DFT results

NiMoP₂ (P6₃/mmc) / a learned potential, quasi-harmonic to first order, at constant pressure, on a structure that the potential relaxed and DFT didn't / heat capacity at constant pressure at 300 K by a learned potential: 86.4 J/(mol K)
CaAgGe (P-62m) / PET-OMAD, quasi-harmonic to first order, at constant pressure (on a structure that the potential relaxed and DFT didn't) / heat capacity at constant pressure at 300 K by a learned potential: 76.2 J/(mol K)
Rh₆ScCa₄P₆ (Im3̄m) / a learned potential, quasi-harmonic to first order, at constant pressure, on a structure that the potential relaxed and DFT didn't / heat capacity at constant pressure at 300 K by a learned potential: 389 J/(mol K)
La₄Sb₃ (I4̄3d) / a learned potential, quasi-harmonic to first order, at constant pressure, on a structure that the potential relaxed and DFT didn't / heat capacity at constant pressure at 300 K by a learned potential: 173.6 J/(mol K)
MnWO4 (P2/c) / a learned potential, quasi-harmonic to first order, at constant pressure, on a structure that the potential relaxed and DFT didn't / heat capacity at constant pressure at 300 K by a learned potential: 112.8 J/(mol K) [experiment: heat capacity = 29.7 cal/(mol K) (298 K)]
Al₄Mo₂Gd (I4/mmm) / a learned potential, quasi-harmonic to first order, at constant pressure, on a structure that the potential relaxed and DFT didn't / heat capacity at constant pressure at 300 K by a learned potential: 158.2 J/(mol K)
fcc aluminum (Al) / PET-OMAD, quasi-harmonic to first order, at constant pressure (on a structure that the potential relaxed and DFT didn't) / heat capacity at constant pressure at 300 K by a learned potential: 23.7 J/(mol K) [experiment: heat capacity = 24 J/(mol K) (fcc)]
monoclinic lithium manganese(III) oxide (LiMnO2) / a learned potential, quasi-harmonic to first order, at constant pressure, on a structure that the potential relaxed and DFT didn't / heat capacity at constant pressure at 300 K by a learned potential: 79.2 J/(mol K)
Fe₂LuB₆ (Immm) / a learned potential, quasi-harmonic to first order, at constant pressure, on a structure that the potential relaxed and DFT didn't / heat capacity at constant pressure at 300 K by a learned potential: 147.6 J/(mol K)
K3Y(BO3)2 (Pnnm) / a learned potential, quasi-harmonic to first order, at constant pressure, on a structure that the potential relaxed and DFT didn't / heat capacity at constant pressure at 300 K by a learned potential: 216 J/(mol K)
TiSrN₂ (P4/nmm) / PET-OMAD, quasi-harmonic to first order, at constant pressure (on a structure that the potential relaxed and DFT didn't) / heat capacity at constant pressure at 300 K by a learned potential: 78.4 J/(mol K)
Sn₂MgF₆ (P2₁/c) / a learned potential, quasi-harmonic to first order, at constant pressure, on a structure that the potential relaxed and DFT didn't / heat capacity at constant pressure at 300 K by a learned potential: 195.3 J/(mol K)